formula	symmetry	theory	result
cubic Sr2FeCrSe6	Fm-3m	MACE-MPA-0 (machine-learned potential)	cell volume 962.9 Å³; number of formula units Z 4
trigonal CoCu3Sn4	P-3m1	SevenNet-l3i5 (machine-learned potential)	cell volume 148.7 Å³; number of formula units Z 1
tetragonal diiron boride	I4/mcm	r²SCAN	cell volume 109.8 Å³; number of formula units Z 4
monoclinic YTaON2	Cc	r²SCAN	cell volume (Z = 4) 253.2 Å³
Fr4K2I3Cl3	P-3m1	GGA-PBEsol	cell volume (12 atoms) 544.7 Å³; volume per atom 45.39 Å³
tetragonal Ba2CaTe2	P4/mbm	r2SCAN+rVV10	cell volume (10 atoms) 381.3 Å³
AgGeSiP3	Cm	OFR2	cell volume 239.4 Å³; number of atoms in the cell 12
NiGa2Sb3	P3m1	r2SCAN+rVV10	cell volume (6 atoms) 147.6 Å³
B2 potassium iodide	-	r2SCAN+rVV10	cell volume 76.12 Å³; number of atoms in the cell 2
orthorhombic IrTl2PO8	Cmmm	GGA-PBEsol	cell volume (24 atoms) 282.7 Å³
cubic ZnSc2Se4	Fd-3m	r²SCAN	cell volume 1331 Å³; number of formula units Z 8; volume per atom 23.77 Å³
hexagonal CaAgBi	P-62m	r²SCAN	cell volume (9 atoms) 238.0 Å³; volume per atom 26.44 Å³